Calculated properties

Ti2CN (space group P4/mmm) | DFT (PBE) | volume of the unit cell (4 atoms) 39.35 Å³
C16H22Br6F2N2Sn (space group P-1) | r²SCAN+rVV10 | unit cell volume 595.4 Å³ | number of formula units Z 1
Tl2Pd3Se4 (space group Fmmm) | DFT (r2SCAN) | cell volume V 888.8 Å³ | number of atoms in the cell 36
CaH2 (space group Fm-3m) | DFT (LDA) | unit cell volume 149.2 Å³ | number of atoms in the cell 12
NiSn(BO3)2 (space group R-3) | DFT (r2SCAN) | unit cell volume (hexagonal axes) 282.9 Å³ | number of atoms in the cell 30 | volume per atom 9.430 Å³
Ba3SrSnS5 (space group Cm) | DFT (LDA) | volume of the unit cell (Z = 2) 570.2 Å³
HgCd2ZnTe4 (space group I-4) | DFT (LDA) | cell volume V 505.4 Å³ | number of formula units Z 2
Zr3NbZn2 (space group P4/mmm) | hybrid DFT (HSE06) | unit cell volume 115.5 Å³ | number of formula units Z 1
SrNi4In (space group F-43m) | DFT (r2SCAN) | cell volume V (Z = 4) 361.9 Å³
CsCdVCl6 (space group C2) | r²SCAN+U+rVV10 | volume of the conventional unit cell (18 atoms) 567.0 Å³ | volume per atom 31.50 Å³
Ca3AsBr3 (space group Pm-3m) | DFT (PBEsol) | volume of the unit cell (7 atoms) 201.5 Å³
ZnHfO3 (space group Cm) | DFT (PBE) | volume of the unit cell (20 atoms) 255.2 Å³
KCdP (space group P4/nmm) | r²SCAN+rVV10 | cell volume 151.7 Å³ | number of formula units Z 2
Cs4HgCrCl8 (space group C2/m) | r²SCAN+U | cell volume V (Z = 2) 942.5 Å³
BaNbBiO6 (space group P312) | MS-PBEl | unit cell volume (Z = 1) 154.3 Å³ | volume per atom 17.14 Å³
MgCoGa2 (space group P21/c) | DFT (r2SCAN) | volume of the conventional unit cell 237.8 Å³ | number of formula units Z 4